With r²SCAN, we obtain for amorphous Co31Ni26Fe23B20 (remark: a learned potential made the glass) a specific heat capacity in the harmonic approximation at 500 K of 0.486 J g⁻¹ K⁻¹ and a specific heat capacity in the harmonic approximation at 600 K of 0.494 J g⁻¹ K⁻¹. With r2SCAN+rVV10, we obtain for a-C-H-B (27 at.% H and 25 at.% B, balance C, 2.213 g/cc) (remark: a learned potential made the glass; the glass is under strong stress) a specific heat capacity in the harmonic approximation at 500 K of 1.64 J g⁻¹ K⁻¹ and a specific heat capacity in the harmonic approximation at 600 K of 1.86 J g⁻¹ K⁻¹. Calculations on a-Si0.22C0.54N0.14O0.1 (2.592 g/cc) with r2SCAN+rVV10 (remark: a learned potential made the glass) yield a specific heat capacity in the harmonic approximation at 500 K of 1.08 J g⁻¹ K⁻¹ and a specific heat capacity in the harmonic approximation at 600 K of 1.19 J g⁻¹ K⁻¹. With r2SCAN+rVV10, we obtain for amorphous lanthanum hafnium oxynitride (Hf/(La+Hf) = 0.38, N/(N+O) = 0.1) (remark: a learned potential made the glass) a specific heat capacity in the harmonic approximation at 100 K of 0.147 J g⁻¹ K⁻¹, a specific heat capacity in the harmonic approximation at 150 K of 0.206 J g⁻¹ K⁻¹, a specific heat capacity in the harmonic approximation at 200 K of 0.248 J g⁻¹ K⁻¹, a specific heat capacity in the harmonic approximation at 250 K of 0.277 J g⁻¹ K⁻¹, a specific heat capacity in the harmonic approximation at 300 K of 0.298 J g⁻¹ K⁻¹ and a specific heat capacity in the harmonic approximation at 400 K of 0.322 J g⁻¹ K⁻¹. Calculations on Ni0.71Hf0.15Al0.14 metallic glass with r²SCAN (remark: a learned potential made the glass; some cells are partly ordered) yield a specific heat capacity in the harmonic approximation at 100 K of 0.197 J g⁻¹ K⁻¹, a specific heat capacity in the harmonic approximation at 150 K of 0.258 J g⁻¹ K⁻¹, a specific heat capacity in the harmonic approximation at 200 K of 0.290 J g⁻¹ K⁻¹, a specific heat capacity in the harmonic approximation at 250 K of 0.308 J g⁻¹ K⁻¹, a specific heat capacity in the harmonic approximation at 300 K of 0.318 J g⁻¹ K⁻¹ and a specific heat capacity in the harmonic approximation at 400 K of 0.329 J g⁻¹ K⁻¹. With r2SCAN+rVV10, we obtain for amorphous hafnium aluminum zirconium oxynitride (Al/(Hf+Al+Zr) = 0.35, Zr/(Hf+Al+Zr) = 0.29, N/(N+O) = 0.38) (remark: a learned potential made the glass) a specific heat capacity in the harmonic approximation at 500 K of 0.447 J g⁻¹ K⁻¹ and a specific heat capacity in the harmonic approximation at 600 K of 0.465 J g⁻¹ K⁻¹. Calculations on Co0.46Fe0.29Ta0.05B0.2 metallic glass with r²SCAN (remark: a learned potential made the glass) yield a specific heat capacity in the harmonic approximation at 500 K of 0.433 J g⁻¹ K⁻¹ and a specific heat capacity in the harmonic approximation at 600 K of 0.440 J g⁻¹ K⁻¹. Calculations on amorphous Si72La28 oxide with r2SCAN+rVV10 (remark: a learned potential made the glass) yield a specific heat capacity in the harmonic approximation at 100 K of 0.216 J g⁻¹ K⁻¹, a specific heat capacity in the harmonic approximation at 150 K of 0.318 J g⁻¹ K⁻¹, a specific heat capacity in the harmonic approximation at 200 K of 0.400 J g⁻¹ K⁻¹, a specific heat capacity in the harmonic approximation at 250 K of 0.466 J g⁻¹ K⁻¹, a specific heat capacity in the harmonic approximation at 300 K of 0.521 J g⁻¹ K⁻¹ and a specific heat capacity in the harmonic approximation at 400 K of 0.602 J g⁻¹ K⁻¹.